DFT (LDA) predicts that Nb2S (P4/nmm) has a near-Fermi-level density of states (DOS, window half-width ≈ 0.2 eV) of 0.650 states/eV per atom.
DFT (r2SCAN) gives In4NAs3 (P3m1) (+2% uniaxial strain along [0001]) a near-Fermi-level density of states (DOS, window half-width ≈ 0.2 eV) of 0.088 states/eV per atom, an E_strained − E_unstrained of 3.388 meV/atom and a tension-positive uniaxial stress of 2.169 GPa.
DFT (r2SCAN) gives Al4N2PSb (Pm) (+1% uniaxial strain along [001]) a near-Fermi-level density of states (DOS, window half-width ≈ 0.2 eV) of 0.106 states/eV per atom, an E_strained − E_unstrained of 0.644 meV/atom and a tension-positive uniaxial stress of 1.305 GPa.
DFT (r2SCAN) predicts that NpPt2Ge2 (I4/mmm) (remark: not the ground state; doubtful: it relaxed to a cell whose proportions differ from the given one's by over 8%) has a near-Fermi-level density of states (DOS, window half-width ≈ 0.2 eV) of 0.734 states/eV per atom, a spin polarization near the Fermi level of 9.79 % and a maximum atom-resolved spin moment of 3.935 Bohr magnetons.
MS-PBEl gives Y2AgSe (Cmcm) a near-Fermi-level density of states (DOS, window half-width ≈ 0.2 eV) of 0.531 states/eV per atom.
DFT (PBEsol) gives WMoN (C2/m) a near-Fermi-level density of states (DOS, window half-width ≈ 0.2 eV) of 0.534 states/eV per atom, an intraband plasma frequency ωp (isotropic average) of 4.199 eV and a bulk resistivity × MFP, directional mean of 11.89 10⁻¹⁶ Ω m².
DFT (r2SCAN) gives TaRu2Cu (Fm-3m) a near-Fermi-level density of states (DOS, window half-width ≈ 0.2 eV) of 1.276 states/eV per atom, a mean Fermi velocity ⟨vF⟩ of 2.950 10⁵ m/s, an intraband plasma frequency ωp (isotropic average) of 5.435 eV and a bulk resistivity × MFP, directional mean of 6.588 10⁻¹⁶ Ω m².
DFT (r2SCAN) predicts that ordered Ta0.8Nb0.2 (R-3m) has a near-Fermi-level density of states (DOS, window half-width ≈ 0.2 eV) of 1.282 states/eV per atom.
WC gives the (11-20) Mn2AuC surface (R-3m) (8.6 Å film) a near-Fermi-level density of states (DOS, window half-width ≈ 0.2 eV) of 0.606 states/eV per atom, a spin polarization near the Fermi level of -27.24 % and a maximum atom-resolved spin moment of 3.035 Bohr magnetons.
DFT (PBEsol) gives Gd2CuO4 (I4/mmm) (at 8 GPa) a near-Fermi-level density of states (DOS, window half-width ≈ 0.2 eV) of 0.127 states/eV per atom, a spin polarization near the Fermi level of 25.62 % and a maximum atom-resolved spin moment of 6.767 Bohr magnetons.
DFT (PBEsol) predicts that the (11-20) surface of Hf2S (P63/mmc) (6.7 Å film) has a near-Fermi-level density of states (DOS, window half-width ≈ 0.2 eV) of 0.769 states/eV per atom.
DFT (PBEsol) predicts that ReIr3 (P6_3/mmc) (remark: doubtful) has a near-Fermi-level density of states (DOS, window half-width ≈ 0.2 eV) of 0.783 states/eV per atom.
DFT (PBEsol) gives W2Si3C5 (Imm2) (+1.5% uniaxial strain along [010]) a near-Fermi-level density of states (DOS, window half-width ≈ 0.2 eV) of 0.401 states/eV per atom, an E_strained − E_unstrained of 1.757 meV/atom and a tension-positive uniaxial stress of 3.837 GPa.
rVV10+SOC predicts that TaNTe (P4/nmm) (on the lattice of UNTe) has a near-Fermi-level density of states (DOS, window half-width ≈ 0.2 eV) of 0.526 states/eV per atom.
PBEsol+SOC gives Co2NiAl3 (P3m1) a near-Fermi-level density of states (DOS, window half-width ≈ 0.2 eV) of 0.725 states/eV per atom, a maximum atom-resolved spin moment of 1.248 Bohr magnetons and a largest single-atom μ_orb (magnitude) of 0.067 Bohr magnetons.
r²SCAN-L gives W3B4 (Immm) a near-Fermi-level density of states (DOS, window half-width ≈ 0.2 eV) of 0.379 states/eV per atom.
DFT (r2SCAN) gives the (001) surface of RhPt2Pd8 (C2/m) (5.9 Å film) a near-Fermi-level density of states (DOS, window half-width ≈ 0.2 eV) of 1.945 states/eV per atom.
MS-PBEl predicts that SrZn3Si (I4mm) (remark: doubtful) has a near-Fermi-level density of states (DOS, window half-width ≈ 0.2 eV) of 0.295 states/eV per atom.
DFT (r2SCAN) gives a slab cut parallel to the (100) plane of TiNi2Al5 (about 8 Å thick (on the ordered crystal's own axes), with Pt for the outermost Al) a near-Fermi-level density of states (DOS, window half-width ≈ 0.2 eV) of 0.740 states/eV per atom.
hybrid DFT (HSE06) predicts that a slab cut parallel to the (100) plane of MgY2S3 (about 8 Å thick ({110} on the underlying cubic axes), with Sc for the outermost Y) has a near-Fermi-level density of states (DOS, window half-width ≈ 0.2 eV) of 0.407 states/eV per atom.
HISS gives TiPt6Pd (P4/mmm) (at 15 GPa) a near-Fermi-level density of states (DOS, window half-width ≈ 0.2 eV) of 0.601 states/eV per atom.
hybrid DFT (HSE06) gives TiN (titanium mononitride) (P-62m) a near-Fermi-level density of states (DOS, window half-width ≈ 0.2 eV) of 0.562 states/eV per atom.
DFT (LDA) predicts that Hf3C2 (P4/mbm) (remark: doubtful) has a near-Fermi-level density of states (DOS, window half-width ≈ 0.2 eV) of 0.620 states/eV per atom.
r²SCAN+rVV10 gives ordered WSi0.75Ge0.25 (C2/m) a near-Fermi-level density of states (DOS, window half-width ≈ 0.2 eV) of 0.541 states/eV per atom.